* Ir2TiZrLa in I-4m2: DFT-r2SCAN colour CIELAB (L*) 75, colour CIELAB (a*) 2, colour CIELAB (b*) 6, colour CIELAB (C*) 6
* LaCuSi in P63/mmc, -3% uniaxial strain along [11-20]: PET-OMat-S (machine-learned potential) energy relative to the unstrained cell 6.566 meV/atom, uniaxial stress, positive in tension -2.978 GPa
* ZnAu2Pd in P4mm: PET-OMat-S (machine-learned potential) formation energy -0.3 eV/atom
* ScY3Sb2 in Immm: r2SCAN+rVV10 shear modulus 39.9 GPa, Young's modulus 99.7 GPa, Poisson ratio 0.25, density 5.73 g/cm³, hydrostatic bulk modulus 66.0 GPa, universal anisotropy index 0.42
* BiGaIn3 in P2_1/m: r2SCAN+rVV10 formation energy 0.0 eV/atom
* Co2Zr3Hf in Fmm2: DFT-r2SCAN calculated band gap with spin-orbit coupling 0.00 eV
* Zn4NiPtScLa in Amm2: SOGGA calculated band gap 0.0 eV
* CuPd6Ni in P4/mmm: DFT-r2SCAN permittivity at 633 nm (ε1) -16, permittivity at 633 nm (ε2) 19
* Hg2TlRbSe4 in I222: r2SCAN+rVV10 field gradient Vzz (Rb) 1.75 ×10²¹ V/m², field gradient's asymmetry (Rb) 0.29, quadrupole coupling size (Rb) 5.65 MHz, highest NQR line (Rb) 2.87 MHz, field gradient Vzz (Tl) 2.14 ×10²¹ V/m²
* Cu4YCa2Ge4 in Immm: DFT-r2SCAN electrons per atom (filled shells, Y 4d) 2.1, band centre from the Fermi level (filled shells, Y 4d) -2.37 eV, electrons per atom (filled shells, Cu 3d) 9.7, band centre from the Fermi level (filled shells, Cu 3d) -3.01 eV, electrons per atom (filled shells, Ge 4s) 1.5, band centre from the Fermi level (filled shells, Ge 4s) -8.55 eV
* Sr2MgAsP in Cmc21: r2SCAN+rVV10 quadrupole coupling size (As) 54.5 MHz, highest NQR line (As) 30.5 MHz, field gradient Vzz (P) -2.13 ×10²¹ V/m², field gradient's asymmetry (P) 0.18
* IrRhLa2 in Amm2: DFT-r2SCAN permittivity at 633 nm (ε1) 2.2, permittivity at 633 nm (ε2) 29
* CoTiAs in Pnma, single sulfur impurity atom: DFT-r2SCAN (remark: it replaces As; with a chemical potential of -1.48 eV for the replaced atom) heat of solution from its element -1.65 eV
* rock-salt rubidium chloride: r2SCAN0 isotropic shear modulus 8.51 GPa, isotropic Young's modulus 21.9 GPa, isotropic Poisson's ratio 0.286, elastic constant C11 40.7 GPa, elastic constant C12 5.2 GPa, elastic constant C13 5.2 GPa [experiment: shear modulus = 7.4 GPa (polycrystal, 298 K), Young's modulus = 19.73 GPa (NaCl structure, polycrystal, 298 K, Voigt-Reuss-Hill average of single-crystal constants, from single-crystal elastic constants), Poisson's ratio = 0.299 (rock salt, 298 K, Hill average from single-crystal stiffnesses, ultrasonic pulse), C11 = 36.46 GPa (295 K), C12 = 6.15 GPa (NaCl structure, single crystal, 298 K, adiabatic, ultrasonic)]
* AlInAg2SeS3 in P1: DFT-PBEsol lowest optical phonon at the zone centre (negative if imaginary) 26.73 cm⁻¹
* Pd9Fe2Sc in P4/mmm: DFT-r2SCAN plasma frequency 3.82 eV, rms Fermi velocity 4.04 ×10⁵ m/s, resistivity times mean free path 16.8 ×10⁻¹⁶ Ω m², lowest plasma frequency 3.44 eV, highest plasma frequency 3.99 eV, resistivity times mean free path along best axis 15.4 ×10⁻¹⁶ Ω m²
* SnHgNaK in P2_1/m: r2SCAN+rVV10 shear modulus 11 GPa, Young's modulus 27 GPa
* IrNaH2Cl8 in C2/m: r2SCAN+rVV10 shifted to the HSE06 gap refractive index at long wavelengths 2.24, electronic permittivity 5.02, refractive index at 589 nm 2.05, birefringence at long wavelengths 0.362, birefringence at 589 nm 0.682, onset of direct absorption at 1 per μm 1.36 eV
* PdYAs in Pnma: DFT-r2SCAN nearest neighbours (Pd–As) 2.62 Å, nearest neighbours (Y–As) 2.91 Å
* TlLiGeF6 in P312: DFT-r2SCAN energy above hull 17 meV/atom, cohesive energy 4.12 eV/atom, density 4.78 g/cm³, formation energy with spin-orbit coupling -2.674 eV/atom
* IrRb2Cl4F2 in C2/m: r2SCAN+rVV10 shifted to the HSE06 gap calculated onset above band gap 0.16 eV, onset of direct absorption at 10 per μm 1.88 eV, direct absorption at 589 nm 1.3 per μm, efficiency of an ideal solar cell 0.5 μm thick by direct absorption 12.5 %
* Zn9Ni2Sc3 in Immm: DFT-r2SCAN absorption of a small sphere in water (400 to 700 nm) 20 μm²/μm³, absorption of a small sphere in water (700 to 1350 nm) 4.7 μm²/μm³
* germanium(IV) sulfide in P4_2/nmc, Ni_Ge: r2SCAN+rVV10 with HSE06 band edges (remark: further charges may be stable) zero phonon line (electron capture at charge 0) 1.22 eV, relaxation energy (electron capture at charge 0) 0.27 eV, mean phonon energy (electron capture at charge 0) 30 meV, lower bound on the Huang Rhys factor (electron capture at charge 0) 9.1, classical barrier to nonradiative capture (electron capture at charge 0) 0.84 eV, emission peak if radiative (electron capture at charge 0) 0.95 eV
* BaP8 in P-1, interstitial H: r2SCAN with HSE06 band edges transition level above valence band (+1/-1) 1.00 eV, transition level below conduction band (+1/-1) 0.44 eV